Calculations on Pd2PtAu in P4/mmm with SevenNet-0 (machine-learned potential) yield a cell volume V (Z = 1) of 64.17 Å³ and a volume per atom of 16.04 Å³.
Calculations on GaBAs2 in R3m with AM05 yield a unit cell volume (hexagonal axes, 12 atoms) of 216.0 Å³ and a volume per atom of 18.00 Å³.
Calculations on Pt4GeHf in P-6m2 with r2SCAN yield a unit cell volume (6 atoms) of 97.73 Å³.
Calculations on Bi4Se3SCl4 in Pm with PET-OMat-S+D3(BJ) (machine-learned potential) yield a volume of the conventional unit cell (12 atoms) of 325.3 Å³ and a volume per atom of 27.11 Å³.
Calculations on InGaB2N4 in I-42m with r2SCAN yield a unit cell volume of 147.1 Å³ and a number of formula units Z of 2.
With vdW-DF3-opt2, we obtain for YFe3 in R-3m a conventional cell volume (hexagonal axes, 36 atoms) of 523.1 Å³.
Calculations on BaLaCuSe3 in Cmcm with r2SCAN yield a volume of the conventional unit cell of 674.8 Å³ and a number of atoms in the cell of 24.
With PBEsol, we obtain for MoCo3Al2 in P4/mmm a volume of the conventional unit cell of 69.80 Å³ and a number of atoms in the cell of 6.
Calculations on Zn2Sn in Fm-3m with LDA yield a volume of the unit cell of 242.7 Å³, a number of atoms in the cell of 12 and a volume per atom of 20.23 Å³.
With N12, we obtain for MnGe4Te5 in I4 (remark: not the ground state) a volume of the unit cell of 505.1 Å³, a number of formula units Z of 2 and a volume per atom of 25.26 Å³.
Calculations on PrGa2Al2 in I4/mmm with r2SCAN yield a volume of the conventional unit cell (Z = 2) of 198.3 Å³ and a volume per atom of 19.83 Å³.
With PBEsol, we obtain for δ-molybdenum mononitride in P6_3mc a unit cell volume (16 atoms) of 157.3 Å³ and a volume per atom of 9.830 Å³.
With r2SCAN+rVV10, we obtain for Ti3CTe in P4/nmm a volume of the conventional unit cell of 152.8 Å³ and a number of formula units Z of 2.
With MACE-MPA-0 (machine-learned potential), we obtain for ordered Mg0.8Zn0.2O in I4/mmm a unit cell volume of 195.3 Å³ and a number of atoms in the cell of 20.
With PBE+U, we obtain for InCr2SbO8 in C2/c a unit-cell volume of 520.3 Å³, a number of atoms in the cell of 48 and a volume per atom of 10.84 Å³.
With PET-MAD-S 1.6 (machine-learned potential), we obtain for cubic silicon nitride a cell volume of 461.6 Å³ and a number of atoms in the cell of 56.